## AgSbTe in C2/c
r2SCAN+rVV10 results
total spin moment: 0.00 μB/formula unit

## GdPtAl3 in I4mm
DFT (r2SCAN) results
remark: the magnetic order is undecided
net moment per formula unit: 7.26 μB

## L12 ScPt3
DFT (r2SCAN) results
total magnetic moment: 0.00 μB per formula unit

## Rh3Ni7 in C2/m
DFT (r2SCAN) results
magnetic moment per formula unit: 8.46 μB

## Zr3CS4 in R-3m
DFT (r2SCAN) results
total magnetic moment per formula unit: 0.00 μB

## Mn4ZnGa3 in P4/mmm
DFT (r2SCAN) results
net magnetic moment: 0.00 μB per formula unit

## NbFeBe in Imma
DFT (r2SCAN) results
total magnetic moment: 0.00 μB per formula unit

## Sc3Sb2 in Pnma
DFT (r2SCAN) results
net moment per formula unit: 0.9 μB

## Sn3VO5 in P21/c
DFT (r2SCAN) results
magnetic moment per formula unit: 0.00 μB

## Sc5Mg4 in I4/mmm
DFT (r2SCAN) results
net magnetic moment: 0.00 μB per formula unit

## KNb3O8 in Cmcm
DFT (r2SCAN) results
net magnetic moment per formula unit: 0.00 μB

## spinel Lu2MnS4
DFT (r2SCAN) results
magnetic moment per formula unit: 0.00 μB